Calculated properties

## zinc-blende GaAs (F-43m)
LDA results
unit cell volume (8 atoms): 178.6 Å³

## Rb2AgAuCl5F (Fmm2)
r2SCAN results
unit cell volume (Z = 4): 1067 Å³

## Mo<sub>2</sub>Cr (P-3m1)
PBE results
conventional cell volume: 44.51 Å³
number of atoms in the cell: 3

## Sn15Os3O14 (Cm)
r2SCAN results
unit cell volume (64 atoms): 1096 Å³
volume per atom: 17.12 Å³

## HfNb<sub>2</sub>Si<sub>2</sub>C<sub>5</sub> (R3m)
r2SCAN results
conventional cell volume (hexagonal axes): 390.3 Å³
number of atoms in the cell: 30

## WRuB (Pmma)
r2SCAN results
unit-cell volume (18 atoms): 207.9 Å³
volume per atom: 11.55 Å³

## CrSn<sub>4</sub>C<sub>5</sub> (P3m1)
r2SCAN results
cell volume V (10 atoms): 151.7 Å³
volume per atom: 15.17 Å³

## NiAuSn2 (P-3m1)
PBE results
cell volume (Z = 1): 80.89 Å³

## Pt<sub>3</sub>Se<sub>6</sub>S<sub>2</sub> (P1)
MACE-MPA-0 (machine-learned potential) results
unit cell volume (Z = 1): 225.7 Å³

## WMo<sub>4</sub>TcC<sub>6</sub> (P-62m)
r2SCAN results
unit cell volume (Z = 1): 123.0 Å³

## KLaTiO<sub>4</sub> (P4/nmm)
revPBE results
unit cell volume (Z = 2): 210.1 Å³

## NaCaTlSn (F-43m)
PET-MAD-S 1.6 (machine-learned potential) results
unit cell volume: 438.8 Å³
number of formula units Z: 4

## LuZnAsO (P4/nmm)
PET-MAD-S 1.6 (machine-learned potential) results
conventional cell volume (8 atoms): 132.0 Å³

## Na<sub>3</sub>SbSe<sub>3</sub> (P2<sub>1</sub>3)
r²SCAN+rVV10 results
volume of the unit cell (28 atoms): 710.6 Å³

## C<sub>4</sub>H<sub>7</sub>N<sub>5</sub>O (P-1)
r²SCAN+rVV10 results
unit cell volume: 283.6 Å³
number of formula units Z: 2

## CuAuSn (P4/nmm)
LDA results
unit cell volume: 111.1 Å³
number of formula units Z: 2
volume per atom: 18.52 Å³